Calculated properties

| crystal | space group | method | remark | result |
|---|---|---|---|---|
| Ac1 Rb2 S4 Sc1 | P2/m, no. 10 | HSE06 | - | calculated energy band gap 3.0 eV |
| amorphous Al68Hf19Si13 oxide | - | r2SCAN+rVV10 | a learned potential made the glass; this method failed its lab check; its conductivities tend to be low | thermal conductivity at 100 K from Allen-Feldman theory 0.410 W/m·K; thermal conductivity at 150 K from Allen-Feldman theory 0.627 W/m·K; thermal conductivity at 200 K from Allen-Feldman theory 0.795 W/m·K; thermal conductivity at 250 K from Allen-Feldman theory 0.920 W/m·K; thermal conductivity at 400 K from Allen-Feldman theory 1.13 W/m·K; thermal conductivity at 500 K from Allen-Feldman theory 1.20 W/m·K |
| MnAl2(PO4)2(OH)2·8H2O | P-1 | r2SCAN+U | - | shear modulus of elasticity 33.6 GPa; elastic modulus 84.7 GPa; Poisson ratio (ν) 0.26; volumetric mass density 2.35 g/cm³; hydrostatic bulk modulus 56.5 GPa; Ranganathan–Ostoja-Starzewski anisotropy index 0.77 |
| ordered Sr0.5Ca0.5Te0.5Se0.5 | R3m, no. 160 | r2SCAN with spin–orbit coupling | - | intrinsic Seebeck coefficient along the a axis at 900 K -271 μV K⁻¹; undoped c-axis Seebeck coefficient at 900 K -652 μV K⁻¹ |